First-principles data

| Compound | Space group | Functional | Result |
|---|---|---|---|
| Sc6Co2Pd | Immm | r²SCAN | N_3d(EF) of Sc in states/(eV·Sc atom) 0.89; N_3d(EF) of Co in states/(eV·Co atom) 0.53; N_4d(EF) of Pd in states/(eV·Pd atom) 0.11 |
| Hf2AsPS2 | Imm2, #44 | r²SCAN | N_5d(EF) of Hf in states/(eV·Hf atom) 0.26; N_4s(EF) of As in states/(eV·As atom) 0.005; N_4p(EF) of As in states/(eV·As atom) 0.13; N_3p(EF) of P in states/(eV·P atom) 0.11; N_3p(EF) of S in states/(eV·S atom) 0.045 |